Ba₂InNbO₆ (barium indium niobate) (space group Fm3̄m), potassium-for-barium substitution | r2SCAN with HSE06 band edges | zero phonon line (electron capture at charge 0) 4.51 eV | relaxation energy (electron capture at charge 0) 1.04 eV | mean phonon energy (electron capture at charge 0) 49 meV | lower bound on the Huang Rhys factor (electron capture at charge 0) 21.2 | classical barrier to nonradiative capture (electron capture at charge 0) 2.90 eV | emission peak if radiative (electron capture at charge 0) 3.47 eV
In3GaP4 (space group P-43m), Ga vacancy | r2SCAN with HSE06 band edges | zero phonon line (hole capture at charge -3) 0.91 eV | relaxation energy (hole capture at charge -3) 0.14 eV | mean phonon energy (hole capture at charge -3) 19 meV | emission peak if radiative (hole capture at charge -3) 0.77 eV
ordered Cd₀.₈Zn₀.₂S (space group R3m), lithium-for-zinc substitution | r2SCAN with HSE06 band edges | zero phonon line (electron capture at charge 0) 1.84 eV | relaxation energy (electron capture at charge 0) 0.69 eV | mean phonon energy (electron capture at charge 0) 20 meV | lower bound on the Huang Rhys factor (electron capture at charge 0) 33.9 | classical barrier to nonradiative capture (electron capture at charge 0) 0.48 eV | emission peak if radiative (electron capture at charge 0) 1.15 eV
Cu₂MoS₄ (copper(I) tetrathiomolybdate) (space group P4̄2m), thulium-for-copper substitution | r2SCAN+rVV10 with HSE06 band edges (remark: further charges may be stable) | zero phonon line (electron capture at charge +2) 1.17 eV | relaxation energy (electron capture at charge +2) 0.13 eV | mean phonon energy (electron capture at charge +2) 31 meV | lower bound on the Huang Rhys factor (electron capture at charge +2) 4.0 | classical barrier to nonradiative capture (electron capture at charge +2) 2.18 eV | emission peak if radiative (electron capture at charge +2) 1.05 eV
AgMg2GaS4 (space group I-42m), Ag vacancy | r2SCAN with HSE06 band edges (remark: further charges may be stable) | zero phonon line (electron capture at charge 0) 2.70 eV
baghdadite (Ca₃ZrSi₂O₉), phosphorus-for-silicon substitution, 4e Wyckoff site, (x, y, z) = (0.4, 0.14, 0.81) | r2SCAN with HSE06 band edges (remark: further charges may be stable) | zero phonon line (hole capture at charge 0) 4.90 eV | relaxation energy (hole capture at charge 0) 1.19 eV | mean phonon energy (hole capture at charge 0) 72 meV | lower bound on the Huang Rhys factor (hole capture at charge 0) 16.5 | classical barrier to nonradiative capture (hole capture at charge 0) 2.90 eV | emission peak if radiative (hole capture at charge 0) 3.71 eV
Ca₃AlP₃ (space group Pnma), antisite phosphorus on the aluminum sublattice | r2SCAN with HSE06 band edges | zero phonon line (electron capture at charge +1) 0.84 eV | relaxation energy (electron capture at charge +1) 0.51 eV | mean phonon energy (electron capture at charge +1) 27 meV | lower bound on the Huang Rhys factor (electron capture at charge +1) 18.8 | classical barrier to nonradiative capture (electron capture at charge +1) 0.05 eV
Rb2GeS3 (space group C2/m), Rb vacancy, site 4i at 0.08 0 0.36 | r2SCAN+rVV10 with HSE06 band edges (remark: further charges may be stable) | zero phonon line (electron capture at charge 0) 2.28 eV | relaxation energy (electron capture at charge 0) 0.82 eV | mean phonon energy (electron capture at charge 0) 27 meV | lower bound on the Huang Rhys factor (electron capture at charge 0) 30.6 | classical barrier to nonradiative capture (electron capture at charge 0) 0.66 eV | emission peak if radiative (electron capture at charge 0) 1.47 eV
BaSiO₃ (barium metasilicate) (space group R3̄m), native silicon interstitial | r2SCAN with HSE06 band edges (remark: further charges may be stable) | zero phonon line (electron capture at charge +4) 3.49 eV | relaxation energy (electron capture at charge +4) 2.13 eV | mean phonon energy (electron capture at charge +4) 75 meV | lower bound on the Huang Rhys factor (electron capture at charge +4) 28.4 | emission peak if radiative (electron capture at charge +4) 1.35 eV
Ca2VO4Cl (space group Pbcm), V on Ca's site, site 4d at 0.36 0.53 0.25 | r2SCAN with HSE06 band edges | zero phonon line (hole capture at charge 0) 2.86 eV | relaxation energy (hole capture at charge 0) 0.94 eV | mean phonon energy (hole capture at charge 0) 63 meV | lower bound on the Huang Rhys factor (hole capture at charge 0) 15.0 | emission peak if radiative (hole capture at charge 0) 1.92 eV
HfMo₂O₈ (hafnium molybdate) (space group P3̄1c), niobium-for-molybdenum substitution | r2SCAN+rVV10 with HSE06 band edges | zero phonon line (electron capture at charge 0) 3.31 eV | relaxation energy (electron capture at charge 0) 1.20 eV | mean phonon energy (electron capture at charge 0) 76 meV | lower bound on the Huang Rhys factor (electron capture at charge 0) 15.7 | classical barrier to nonradiative capture (electron capture at charge 0) 0.93 eV | emission peak if radiative (electron capture at charge 0) 2.11 eV
LaLuO₃ (lanthanum lutetium oxide) (space group Pnma), vanadium-for-lutetium substitution | r2SCAN with HSE06 band edges | zero phonon line (electron capture at charge +1) 3.54 eV | relaxation energy (electron capture at charge +1) 1.06 eV | mean phonon energy (electron capture at charge +1) 69 meV | lower bound on the Huang Rhys factor (electron capture at charge +1) 15.3 | classical barrier to nonradiative capture (electron capture at charge +1) 1.44 eV | emission peak if radiative (electron capture at charge +1) 2.48 eV
monoclinic AlNbO4 (space group C2/m), interstitial O | r2SCAN with HSE06 band edges | zero phonon line (hole capture at charge -1) 2.37 eV | relaxation energy (hole capture at charge -1) 2.09 eV
Ag₂SnSe₂S (space group Cmc2₁), fluorine-for-sulfur substitution | r2SCAN+rVV10 with HSE06 band edges | zero phonon line (hole capture at charge 0) 0.50 eV | relaxation energy (hole capture at charge 0) 0.24 eV | mean phonon energy (hole capture at charge 0) 11 meV | lower bound on the Huang Rhys factor (hole capture at charge 0) 22.2 | classical barrier to nonradiative capture (hole capture at charge 0) 0.07 eV
Li3NbO4 (space group I-43m), Cl on O's site, site 24g at 0.12 0.12 0.64 | DFT-HSE06 | zero phonon line (hole capture at charge 0) 4.38 eV | relaxation energy (hole capture at charge 0) 1.17 eV | mean phonon energy (hole capture at charge 0) 75 meV | lower bound on the Huang Rhys factor (hole capture at charge 0) 15.6 | classical barrier to nonradiative capture (hole capture at charge 0) 2.19 eV | emission peak if radiative (hole capture at charge 0) 3.21 eV
Mg₂SnS₄ (space group Pnma), nitrogen-for-sulfur substitution, direct coordinates 0.41 0.25 0.3, Wyckoff symbol 4c | r2SCAN with HSE06 band edges | zero phonon line (electron capture at charge 0) 2.39 eV | relaxation energy (electron capture at charge 0) 0.79 eV | mean phonon energy (electron capture at charge 0) 32 meV | lower bound on the Huang Rhys factor (electron capture at charge 0) 24.5 | classical barrier to nonradiative capture (electron capture at charge 0) 0.80 eV | emission peak if radiative (electron capture at charge 0) 1.60 eV